We ran DFT-HSE06 on H at an interstitial site in podlesnoite (BaCa₂C₂O₆F₂) and found that its E(1+/1−) - E_VBM is 3.89 eV and its E_CBM - E(1+/1−) is 2.89 eV.
We ran DFT-HSE06 on H at an interstitial site in TaZnO₃F [P1̄] and found that its E(1+/1−) - E_VBM is 4.50 eV and its E_CBM - E(1+/1−) is 1.47 eV.
We ran DD-RSH-CAM on the O self-interstitial in low-BaSi₂O₅ and found that its E(2+/1+) - E_VBM is 1.94 eV, its E_CBM - E(2+/1+) is 7.20 eV, its E(1+/0) - E_VBM is 3.09 eV, its E_CBM - E(1+/0) is 6.05 eV, its E(0/1−) - E_VBM is 4.93 eV and its E_CBM - E(0/1−) is 4.21 eV.
We ran DFT-HSE06 on S vacancy in monoclinic Cu2SiS3 [Cc] (site 4a at 0.37 0.42 0.12) (remark: further charges may be stable) and found that its E(0/1−) - E_VBM is 1.78 eV, its E_CBM - E(0/1−) is 0.67 eV, its E(1−/2−) - E_VBM is 1.95 eV and its E_CBM - E(1−/2−) is 0.51 eV.
When a Ge vacancy defect in GeAsSe [Pnna] (4c site (0.25, 0, 0.23)) is calculated with r2SCAN+rVV10 with HSE06 band edges (remark: further charges may be stable), the E(1+/0) - E_VBM is 0.63 eV, the E_CBM - E(1+/0) is 1.64 eV, the E(0/1−) - E_VBM is 0.84 eV, the E_CBM - E(0/1−) is 1.43 eV, the E(1−/2−) - E_VBM is 1.63 eV and the E_CBM - E(1−/2−) is 0.64 eV.
We ran r2SCAN with HSE06 band edges on H at an interstitial site in RbZn₂BO₃Cl₂ [R32] and found that its E(1+/1−) - E_VBM is 3.72 eV and its E_CBM - E(1+/1−) is 1.88 eV.
We ran DD-RSH-CAM on interstitial H in MgSi2B12 [Pnma] and found that its E(1+/1−) - E_VBM is 1.85 eV and its E_CBM - E(1+/1−) is 0.89 eV.
We ran DD-RSH-CAM on a Cd-on-Se antisite in ordered Mg₀.₄Cd₀.₆Se [I4̄m2] (2c site (0, 0.5, 0.25)) and found that its E(2+/1+) - E_VBM is 2.06 eV, its E_CBM - E(2+/1+) is 0.86 eV, its E(1+/0) - E_VBM is 2.28 eV, its E_CBM - E(1+/0) is 0.64 eV, its E(0/1−) - E_VBM is 2.90 eV and its E_CBM - E(0/1−) is 0.02 eV.
When Ba on Cs's site in CsErCdTe3 [Cmcm] is calculated with r2SCAN+rVV10 with HSE06 band edges (remark: 4f levels left out), the E(1+/1−) - E_VBM is 1.90 eV and the E_CBM - E(1+/1−) is 0.29 eV.
We ran DFT-r2SCAN on Mo on W's site next to N on Se's site in 2H-WSe2 [P63/mmc] (remark: at or just beyond a band edge in HSE06) and found that its E(1+/0) - E_VBM is -0.10 eV.
When an O vacancy defect in NbLaNaKO₅ [P4/nmm] (Wyckoff position 8j (0.02, 0.02, 0.68)) is calculated with r2SCAN with HSE06 band edges (remark: further charges may be stable), the E(2+/1+) - E_VBM is 3.46 eV, the E_CBM - E(2+/1+) is 1.61 eV, the E(1+/0) - E_VBM is 3.91 eV and the E_CBM - E(1+/0) is 1.16 eV.
When Zr on Zn's site in wurtzite ZnO [P63mc] is calculated with r2SCAN with HSE06 band edges (remark: further charges may be stable), the E(2+/1+) - E_VBM is 2.40 eV, the E_CBM - E(2+/1+) is 0.13 eV and the E_CBM - E(1+/0) is 0.03 eV.
When an As-on-vanadium antisite in Ag₂VO₆As [P1̄] is calculated with r2SCAN with HSE06 band edges (remark: further charges may be stable), the E(1+/0) - E_VBM is 0.66 eV and the E_CBM - E(1+/0) is 2.25 eV.
We ran DFT-HSE06 on Cl on O's site in HfSnO4 [Cmmm] (site 4i at 0 0.31 0) (remark: further charges may be stable) and found that its E(1+/0) - E_VBM is 4.10 eV and its E_CBM - E(1+/0) is 0.02 eV.
When a Zn-on-Se antisite in ordered Mg₀.₅Zn₀.₅Se [I4̄2d] is calculated with DD-RSH-CAM (remark: further charges may be stable), the E(0/1−) - E_VBM is 3.46 eV and the E_CBM - E(0/1−) is 0.37 eV.
When Si on the B site in AlAg₂BSe₄ [I4̄] is calculated with DFT-HSE06, the E(1+/1−) - E_VBM is 2.01 eV and the E_CBM - E(1+/1−) is 0.35 eV.
When a W-on-Lu antisite in WLu₂O₆ [P2/c] (Wyckoff position 4g (0.3, 0.32, 0.92)) is calculated with DFT-HSE06 (remark: further charges may be stable), the E(3+/2+) - E_VBM is 3.11 eV, the E_CBM - E(3+/2+) is 1.60 eV, the E(2+/1+) - E_VBM is 3.33 eV, the E_CBM - E(2+/1+) is 1.38 eV, the E(1+/0) - E_VBM is 3.88 eV and the E_CBM - E(1+/0) is 0.83 eV.
We ran DFT-HSE06 on Gd on the Ag site in Al₂CuAgSe₄ [I4̄2m] (remark: 4f levels left out) and found that its E(2+/0) - E_VBM is 1.32 eV and its E_CBM - E(2+/0) is 0.42 eV.
When N on C's site in 15R-SiC [R3m] (site 3a at 0 0 0.58) is calculated with DD-RSH-CAM, the E(1+/0) - E_VBM is 3.03 eV and the E_CBM - E(1+/0) is 0.05 eV. Experimentally, SiC (15R, R3m) has a defect level below the conduction band of 0.1 eV (for N, donor, deeper level, cubic site).
When vanadium on the Nb site in monoclinic NbAlO₄ is calculated with DFT-HSE06, the E(0/1−) - E_VBM is 3.07 eV and the E_CBM - E(0/1−) is 2.05 eV.
When N on the P site paired with Sn on the In site in InP is calculated with DFT-HSE06, the E(1+/0) - E_VBM is 1.29 eV and the E_CBM - E(1+/0) is 0.06 eV.
When F vacancy in C32H28F6N8O4Zn [P-1] (site 2i at 0.5 1.0 0.66) is calculated with DFT-HSE06, the E(1+/0) - E_VBM is 1.16 eV, the E_CBM - E(1+/0) is 4.11 eV, the E(0/1−) - E_VBM is 3.83 eV and the E_CBM - E(0/1−) is 1.44 eV.
When an Ag vacancy defect in ordered AgGaTe₀.₅Se₁.₅ [C2] is calculated with r2SCAN+rVV10 with HSE06 band edges, the E(0/1−) - E_VBM is 0.04 eV and the E_CBM - E(0/1−) is 1.33 eV.
When F on O's site next to Ga on Sn's site in rutile SnO2 [P42/mnm] is calculated with PBE0, the E(1+/0) - E_VBM is 0.77 eV.
When Al on the Zn site in nowackiite (Zn₃Cu₆As₄S₁₂) is calculated with DFT-HSE06 (remark: further charges may be stable), the E(1+/1−) - E_VBM is 0.96 eV and the E_CBM - E(1+/1−) is 0.67 eV.
We ran r2SCAN with HSE06 band edges on vanadium on the Ti site in Ti₃Bi₄O₁₂ [Pc] (site at 0.58 0.25 0.36, multiplicity 2, Wyckoff letter a) and found that its E(1+/0) - E_VBM is 2.27 eV, its E_CBM - E(1+/0) is 1.56 eV, its E(0/1−) - E_VBM is 2.83 eV and its E(1−/2−) - E_VBM is 3.28 eV.
We ran DFT-HSE06 on F on the O site in BiYO₃ [R3c] (remark: further charges may be stable) and found that its E(1+/1−) - E_VBM is 3.26 eV and its E_CBM - E(1+/1−) is 1.04 eV.
When the W self-interstitial in WSc₆O₁₂ [R3̄] is calculated with DFT-HSE06 (remark: further charges may be stable), the E(3+/2+) - E_VBM is 3.21 eV, the E_CBM - E(3+/2+) is 1.44 eV, the E(2+/1+) - E_VBM is 3.94 eV, the E_CBM - E(2+/1+) is 0.72 eV, the E(1+/0) - E_VBM is 3.96 eV and the E_CBM - E(1+/0) is 0.70 eV.
We ran DFT-HSE06 on interstitial Ti in TiGeO4 [P21/c] and found that its E(4+/3+) - E_VBM is 2.70 eV and its E_CBM - E(4+/3+) is 0.52 eV.
We ran r2SCAN with HSE06 band edges on C on O's site in Ba5Pt2O9 [P321] (site 3f at 0.15 0 0.5) and found that its E(2+/1+) - E_VBM is 0.56 eV, its E_CBM - E(2+/1+) is 3.11 eV, its E(1+/0) - E_VBM is 0.94 eV, its E_CBM - E(1+/0) is 2.73 eV, its E(0/1−) - E_VBM is 1.68 eV and its E_CBM - E(0/1−) is 2.00 eV.
We ran r2SCAN+rVV10 with HSE06 band edges on P on the S site in 2H-SnS₂ (remark: further charges may be stable) and found that its E(3+/1−) - E_VBM is 1.28 eV and its E_CBM - E(3+/1−) is 1.04 eV.
We ran DFT-HSE06 on S on the O site in C₁₂H₁₀Dy₂O₁₆ [P1̄] (lattice site 2i, frac. coords [0.19, 0.44, 0.43]) (remark: 4f levels left out) and found that its E(2+/1+) - E_VBM is 0.28 eV, its E_CBM - E(2+/1+) is 4.43 eV, its E(1+/0) - E_VBM is 0.87 eV, its E_CBM - E(1+/0) is 3.84 eV, its E(0/1−) - E_VBM is 4.25 eV and its E_CBM - E(0/1−) is 0.47 eV.